- Y3PN5 in I4/mcm, tetragonal: r2SCAN real permittivity ε′ at 633 nm 3.5, Im(ε) at 633 nm 0.95
- Sr2Ca2Mg in I4/mmm: r2SCAN real permittivity ε′ at 633 nm -5.8, Im(ε) at 633 nm 4.3
- CuIr5S8 in F-43m, cubic: r2SCAN real permittivity ε′ at 633 nm 8.1, Im(ε) at 633 nm 9.2
- KBaHg6 in P-6m2: r2SCAN real permittivity ε′ at 633 nm -3.4, Im(ε) at 633 nm 3.5
- NbPdSe5 in Cmcm, orthorhombic: r²SCAN+rVV10 real permittivity ε′ at 633 nm 2.5, Im(ε) at 633 nm 14
- Mg3Sn5 in P4/mmm, tetragonal: r2SCAN real permittivity ε′ at 633 nm -32, Im(ε) at 633 nm 21
- GdScGe in I4/mmm: r2SCAN real permittivity ε′ at 633 nm 6.3, Im(ε) at 633 nm 21
- Ba2CuAgAu6 in C2/m, monoclinic: r2SCAN real permittivity ε′ at 633 nm -4.4, Im(ε) at 633 nm 16
- Cr5Fe in Cmmm, orthorhombic: r2SCAN real permittivity ε′ at 633 nm 20, Im(ε) at 633 nm 33
- TaNb12Pt3 in Pmmm: r2SCAN real permittivity ε′ at 633 nm -6.3, Im(ε) at 633 nm 36
- ZrNbO4 in I41md: r2SCAN real permittivity ε′ at 633 nm 2.4, Im(ε) at 633 nm 1.6
- Sr2Ni4BiSb3 in P-4m2, tetragonal: r2SCAN real permittivity ε′ at 633 nm -2.7, Im(ε) at 633 nm 8.5